With r2SCAN+U+rVV10, we obtain for Cu7Al2O10 (P-1) (remark: the magnetic order is undecided) a largest atomic magnetic moment of 0.66 Bohr magnetons, a magnetization of 0.06 T and an energy of the lowest non-ferromagnetic order relative to the ferromagnetic state of -35 meV per magnetic atom.
Calculations on the 193Ir Mössbauer resonance in Y3Ir2Cu2Si4 (No. 71) with r2SCAN yield a δ_IS (Ir, rel. to Ir metal) of 0.04 mm/s.